AgSn2Sb (space group R-3m) was studied in r2SCAN+rVV10, where its DOS at E_F with SOC equals 0.39 per eV per atom. Within DFT-r2SCAN, orthorhombic Fe₆Rh₅Ir (space group Immm) is found to have a DOS at E_F with SOC of 0.81 per eV per atom and a cohesion energy calculated with SO coupling of 5.24 eV/atom. tetragonal Ca₂Ir₄Ga₃Al (space group P4̄m2) was studied in DFT-r2SCAN, where its DOS at E_F with SOC equals 0.34 per eV per atom. Within DFT-r2SCAN, trigonal Ta₂Fe (space group P3̄m1) is found to have a DOS at E_F with SOC of 0.85 per eV per atom and a cohesion energy calculated with SO coupling of 6.47 eV/atom. Within DFT-r2SCAN, CoAuSe2 (space group P21/m) is found to have a DOS at E_F with SOC of 0.09 per eV per atom. CeU2Se6 (space group C2/m) was studied in r2SCAN+rVV10, where its DOS at E_F with SOC equals 0.68 per eV per atom. Within DFT-r2SCAN, Fe6AlSn (space group P4/mmm) is found to have a DOS at E_F with SOC of 0.51 per eV per atom. Within DFT-r2SCAN, U2PtSi3 (space group Pmm2) is found to have a DOS at E_F with SOC of 0.79 per eV per atom. orthorhombic Fe₂IrB (space group Cmcm) was studied in DFT-r2SCAN, where its DOS at E_F with SOC equals 0.47 per eV per atom and its cohesion energy calculated with SO coupling equals 5.63 eV/atom. Within DFT-r2SCAN, hexagonal TbAgPb (space group P6₃mc) is found to have a DOS at E_F with SOC of 0.12 per eV per atom. Within DFT-r2SCAN, monoclinic KCoTaS₃ (space group P2₁/m) is found to have a DOS at E_F with SOC of 0.17 per eV per atom and a cohesion energy calculated with SO coupling of 4.77 eV/atom. Within DFT-r2SCAN, triclinic Ti₄Ta₂Nb₂Mo (space group P1̄) is found to have a DOS at E_F with SOC of 1.27 per eV per atom.